First-principles data

We ran PBE on CeBC3 in Pbam and found that its net magnetic moment per formula unit is 0.6 μB.

We ran r2SCAN+U on BeMoF5 in C2/c and found that its net magnetic moment is 0.00 μB/formula unit.

We ran PBEsol on tetragonal MgCuZn2O4 in I-42m (remark: another spin order may be lower) and found that its net magnetic moment is 1.00 μB per formula unit.

When orthorhombic TbRu2P in Pnma is calculated with r2SCAN (remark: 4f moments left out), the total spin moment is 0.00 μB/formula unit.

We ran vdW-DF-cx on Nb4Mn4Ru4Al3Ga in P-43m (remark: another spin order may be lower) and found that its total spin moment is 3.46 μB/formula unit.

We ran r2SCAN on trigonal Cu2FeAlO4 in P-31m (remark: another spin order may be lower) and found that its total spin moment per formula unit is 5.00 μB.

We ran r2SCAN on rhombohedral Tl2GeF6 in R3 and found that its total spin moment is 0.00 μB per formula unit.

When triclinic MoTeO6 in P-1 is calculated with r2SCAN+U, the magnetic moment is 0.00 μB per formula unit.

When monoclinic Tl2InTaS5 in Pc is calculated with r2SCAN, the magnetic moment per formula unit is 0.00 μB.

We ran WC on CoNiPt2 in Pmm2 (remark: another spin order may be lower) and found that its net magnetic moment is 3.26 μB/formula unit.

When hexagonal Y3MnAl3Si2 in P-62m is calculated with HSE06 (remark: not the ground state), the net magnetic moment is 3.14 μB/formula unit.

When monoclinic C4OS5 in P21 is calculated with r2SCAN+D4, the magnetic moment is 0.00 μB/formula unit.